Formula  Symmetry  Method  Result
Mo1 Nb3  Fm-3m, No. 225  HSE06 hybrid DFT  volume of the conventional unit cell (16 atoms) 272.8 Å³
Mn2 Si2 Th1  I4/mmm, No. 139  r2SCAN meta-GGA  volume of the unit cell 176.5 Å³; number of atoms in the cell 10
Si1 Sn1  P63mc, No. 186  PET-OMAD-S (machine-learned potential)  cell volume 430.4 Å³; number of formula units Z 8
Ca1 Sn2 Zn1  R-3m, No. 166  r2SCAN meta-GGA  volume of the unit cell (hexagonal axes) 645.8 Å³; number of formula units Z 6